Compound; Symmetry; Case; Method; Remark; Result
RbLuNiO3; Cmcm; -; r2SCAN+U; -; net magnetic moment 0.00 μB/atom
Sr₄CaAl₉; R3̄m; -; r2SCAN; -; volume 24.8 Å³/atom
TaAl3 on 3C-SiC(110); -; -; r2SCAN with HSE06 band edges; this method failed its lab check; "electron barrier 0.75 eV; hole barrier 1.47 eV"
BaZrN2; P4/nmm; Zr vacancy, in the growth that favours it most; r2SCAN with HSE06 band edges; -; "formation energy with Fermi level at valence band top (charge +2) 3.41 eV; formation energy with Fermi level at valence band top (charge +1) 4.18 eV; formation energy with Fermi level at valence band top (charge 0) 5.34 eV; formation energy with Fermi level at valence band top (charge -1) 6.56 eV; formation energy with Fermi level at valence band top (charge -3) 8.78 eV"